{"formula": "ordered CdS0.8Te0.2", "sg": "I-4m2", "measured": "CdS0.8Te0.2 (alloy, wurtzite, P63mc): optical gap 2.0 eV (film, direct allowed transition, optical transmission)", "xc": "hybrid DFT (HSE06)", "calculated band-gap energy [eV]": 1.34}
{"formula": "C4H8GeO8", "sg": "P2_1/c", "xc": "r2SCAN+rVV10", "formation energy from the elements [eV per atom]": -0.96}
{"formula": "HfAuAl", "sg": "F-43m", "xc": "r2SCAN+SOC", "spin-orbit-induced spin splitting in the valence band [meV]": 86, "conduction-band spin splitting [meV]": 9, "spin-splitting parameter α of the conduction band [eV Å]": 0.31}
{"formula": "cubic BAs", "sg": "F-43m", "case": "strained +3.38% in shear between [110] and [001]", "xc": "r2SCAN+rVV10", "strain energy per atom [meV/atom]": 7.706, "shear stress [GPa]": 5.351}
{"formula": "CdO", "sg": "Fm-3m", "case": "F_O center, growth conditions giving the lowest defect formation energy", "xc": "r2SCAN with HSE06 band edges", "remark": "Its formation energy is below zero at every Fermi level, so either the crystal takes up this defect in bulk, or a competing phase that would limit it isn't listed", "ΔE_f(q = +1) with the Fermi energy at the VBM [eV]": -1.89, "ΔE_f(q = 0) with the Fermi energy at the VBM [eV]": -0.99}
{"formula": "scheelite-type ZrGeO4", "case": "germanium 3d core state, reference: germanium, in space group 227", "xc": "DFT (r2SCAN)", "binding energy with respect to the top of the valence band [eV]": 28.67, "shift in binding energy [eV]": -0.69, "core-level shift excluding final-state screening [eV]": -1.64, "final-state contribution to the core-level shift [eV]": 0.95}
{"formula": "3C-SiC", "sg": "F-43m", "case": "B on Si's site next to a vacancy of Si", "xc": "hybrid DFT (HSE06)", "remark": "B_Si–v_Si(0) can rearrange into a lower defect; B_Si–v_Si can rearrange into a lower defect; v_Si(+1) can rearrange into a lower defect; v_Si can rearrange into a lower defect", "pairing energy (isolated defects minus complex) for Fermi level at the valence band maximum [eV]": 0.85}
{"formula": "Lu2AlNbO7", "sg": "Cm", "case": "biaxially strained by -0.8% in the (001) plane", "xc": "LAK", "strain energy per atom [meV/atom]": 1.563, "⟨σ_∥⟩ (tension positive) [GPa]": -1.792}
{"formula": "LiSbF6", "sg": "R-3", "xc": "DFT (r2SCAN)", "energy above the ground-state hull [meV/atom]": 0.0, "atomization energy per atom [eV per atom]": 3.92, "D_calc [g cm⁻³]": 3.96, "SOC-corrected formation energy [eV per atom]": -2.737}
{"formula": "Zn7Al5", "sg": "C2/m", "xc": "DFT (r2SCAN)", "width of the photon-energy range with hyperbolic dispersion [eV]": 0.00, "avg. Im ε_inter for λ from 800 to 2500 nm": 102}
{"formula": "matlockite-type BaIF", "sg": "P4/nmm", "xc": "r2SCAN+rVV10", "rms vibrational amplitude of barium in the c direction at 298 K [Å]": 0.125, "298 K rms displacement ⟨u_⊥c²⟩^(1/2) of barium atoms [Å]": 0.098, "rms vibrational amplitude of iodine in the c direction at 298 K [Å]": 0.127, "298 K rms displacement ⟨u_⊥c²⟩^(1/2) of iodine atoms [Å]": 0.118, "rms vibrational amplitude of fluorine in the c direction at 298 K [Å]": 0.125, "298 K rms displacement ⟨u_⊥c²⟩^(1/2) of fluorine atoms [Å]": 0.119}
{"formula": "GaVO3", "sg": "P6_3/mmc", "case": "(10-10) slab, GaO2 termination above V2O2", "xc": "r2SCAN+U", "half the trace of the surface stress tensor (tensile positive) [N/m]": 4.2}